DFT results

Within DFT-r2SCAN, orthorhombic Ca2Cu2Ge3 [#63] is found to have a formation energy relative to the convex hull of 32 meV/atom, a cohesive energy of the solid of 3.85 eV/atom, a DOS at the Fermi level of 0.31 per eV per atom, a bare electronic specific heat coefficient γ of 5.11 mJ/(mol K²) and a ρ_calc of 5.34 g/cm3.

Within DFT-r2SCAN, tetragonal Rh2HfSn [#139] is found to have a formation energy relative to the convex hull of 3 meV/atom, a cohesive energy of the solid of 5.96 eV/atom, a DOS at the Fermi level of 0.30 per eV per atom, a bare electronic specific heat coefficient γ of 2.80 mJ/(mol K²), a ρ_calc of 12.52 g/cm3 and an E_form (SOC) of -0.838 eV/atom.

Within r2SCAN+rVV10, Bi2SbAs3 [Pmmn] is found to have a formation energy relative to the convex hull of 61 meV/atom, a cohesive energy of the solid of 2.82 eV/atom, a DOS at the Fermi level of 0.13 per eV per atom, a bare electronic specific heat coefficient γ of 1.86 mJ/(mol K²), a ρ_calc of 8.15 g/cm3 and an E_form (SOC) of 0.058 eV/atom.

Within DFT-r2SCAN, monoclinic Ba2MgAg6In [#12] is found to have a formation energy relative to the convex hull of 98 meV/atom, a cohesive energy of the solid of 2.72 eV/atom, a DOS at the Fermi level of 0.46 per eV per atom, a bare electronic specific heat coefficient γ of 10.8 mJ/(mol K²) and a ρ_calc of 6.46 g/cm3.

Within DFT-r2SCAN, tetragonal La2Pd4CuZn3 [#115] is found to have a formation energy relative to the convex hull of 45 meV/atom, a cohesive energy of the solid of 3.87 eV/atom, a DOS at the Fermi level of 0.45 per eV per atom, a bare electronic specific heat coefficient γ of 10.6 mJ/(mol K²) and a ρ_calc of 8.42 g/cm3.

tetragonal La2Pd4Zn3Ge [#115] was studied in DFT-r2SCAN, where its formation energy relative to the convex hull equals 53 meV/atom, its cohesive energy of the solid equals 3.98 eV/atom, its DOS at the Fermi level equals 0.49 per eV per atom, its bare electronic specific heat coefficient γ equals 11.4 mJ/(mol K²) and its ρ_calc equals 8.30 g/cm3.

MgCoSb [P4/nmm] was studied in DFT-r2SCAN, where its formation energy relative to the convex hull equals 97 meV/atom, its cohesive energy of the solid equals 3.21 eV/atom, its DOS at the Fermi level equals 0.44 per eV per atom, its bare electronic specific heat coefficient γ equals 3.12 mJ/(mol K²), its ρ_calc equals 6.24 g/cm3 and its E_form (SOC) equals -0.210 eV/atom.

Within DFT-r2SCAN, MgAg6 [R-3m] is found to have a formation energy relative to the convex hull of 32 meV/atom, a cohesive energy of the solid of 2.75 eV/atom, a DOS at the Fermi level of 0.29 per eV per atom, a bare electronic specific heat coefficient γ of 4.83 mJ/(mol K²) and a ρ_calc of 9.11 g/cm3.